Computed values

r2SCAN+rVV10 predicts that Ga₂GeTe in No. 122 has an elastic shear modulus of 33.8 GPa, an elastic modulus of 84.3 GPa, a ν of 0.25, a mass density of 5.39 g cm⁻³, an incompressibility K of 55.5 GPa and a universal anisotropy index A^U of 0.43.